r²SCAN predicts that rhombohedral Y4Mg3O9 (yttrium magnesium oxide) (space group R32, rhombohedral) has a misfit strain for the best symmetry-preserving match to Si(111) of 19.9 %, a minimum matching area on Si(111) within 2% lattice mismatch of 244 Å², an epitaxial strain on Si(111) (best simple symmetry-preserving lattice match) of 20.1 % and a strain ε at the optimal simple lattice match with Si(111) of 20.1 %.